1. AsSbSe₃(012) slab (#11), top layer Se, then Se and Sb: r²SCAN+rVV10 outer atoms move out from slab middle (Se) 0.62 Å